- NpScNa2S4 (space group P2/m, #10): DFT-r2SCAN cell volume (8 atoms) 176.9 Å³, volume per atom 22.11 Å³
- Cs3As (tricesium arsenide) (space group P63/mmc, #194): DFT-PBEsol cell volume (8 atoms) 359.1 Å³
- ScGe (scandium monogermanide) (space group Cmcm, #63): DFT-r2SCAN cell volume (Z = 4) 152.5 Å³
- CsLiCu2Br4 (space group I222): vdW-DF3-opt1 cell volume (16 atoms) 475.4 Å³
- RuGa2 (space group Fddd): DFT-PBEsol cell volume 332.3 Å³, number of atoms in the cell 24
- PbAl2ZrO6 (space group P4/mmm): DFT-PBE cell volume (Z = 1) 105.0 Å³
- Sn3Ti7O20 (space group Cmmm, #65): DFT-HSE06 cell volume 648.6 Å³, number of formula units Z 2
- AlBNP (space group P3m1): PET-OMat-S (machine-learned potential) cell volume 46.55 Å³, number of formula units Z 1
- NaSbO4H2 (space group C2/m, #12): r2SCAN+rVV10 cell volume (16 atoms) 175.2 Å³
- VZrSb (space group I4/mmm, #139): MS0 cell volume (Z = 4) 231.3 Å³
- TiVNb2O8 (space group C222): SevenNet-l3i5 (machine-learned potential) cell volume 308.6 Å³, number of formula units Z 2, volume per atom 12.86 Å³
- RuCu2Ti (space group F-43m): HSEsol cell volume 206.5 Å³, number of atoms in the cell 16
- CSiO4 (space group P21, #4): LDA+U cell volume (12 atoms) 109.1 Å³
- β-Ga2O3 (space group C2/m): r2SCAN+D4 cell volume 208.2 Å³, number of atoms in the cell 20
- YAuK2Cl6 (space group Fm-3m, #225): DFT-PBEsol cell volume 1156 Å³, number of formula units Z 4
- PdThSi (space group P63mc, #186): DFT-PBEsol cell volume 123.6 Å³, number of atoms in the cell 6
- GaPt2Ag4Ge (space group P-6m2, #187): DFT-PBEsol cell volume 136.7 Å³, number of atoms in the cell 8
- Al5Co (space group P-62m, #189): DFT-r2SCAN cell volume (Z = 1) 84.94 Å³
- Ca2Sb (space group I4/mmm, #139): PET-OMAD-S (machine-learned potential) cell volume 365.3 Å³, number of formula units Z 4
- Ir2PbGa2 (space group P63/mmc): MACE-MPA-0 (machine-learned potential) cell volume (10 atoms) 196.5 Å³
- W4C2SiGe (space group P-6m2, #187): TM cell volume (8 atoms) 103.5 Å³
- In3B2NP4 (space group R3m, #160): HISS cell volume (hexagonal axes) 519.1 Å³, number of atoms in the cell 30
- CuF2 (copper difluoride) (space group P42/mnm, #136): DFT-r2SCAN cell volume (6 atoms) 66.30 Å³
- Fe4Li4S4TeSe3 (space group P3m1, #156): DFT-PBE cell volume 303.5 Å³, number of atoms in the cell 16
- VScGdB6 (space group Pmma, #51): DFT-PBE cell volume (18 atoms) 182.0 Å³, volume per atom 10.11 Å³
- PbMoV2 (space group Ama2, #40): SevenNet-0 (machine-learned potential) cell volume 260.7 Å³, number of formula units Z 4
- SnCs2Cl4Br2 (space group I4/mmm, #139): PET-MAD-S 1.6 (machine-learned potential) cell volume 602.0 Å³, number of formula units Z 2
- FePd2Ni5 (space group C2/m): EAM (force field) cell volume (Z = 2) 197.2 Å³
- TaLaAs (space group P4/nmm, #129): DFT-HSE06 cell volume (6 atoms) 136.6 Å³, volume per atom 22.77 Å³
- Cd3AuCa (space group I4mm, #107): DFT-HSE06 cell volume (10 atoms) 245.3 Å³
- BiSbO4 (bismuth antimonate) (space group I41/a, #88): PET-OMat-S+D3(BJ) (machine-learned potential) cell volume 328.6 Å³, number of formula units Z 4
- Hf3O8 (space group Cmmm, #65): DFT-PBE cell volume 310.0 Å³, number of formula units Z 2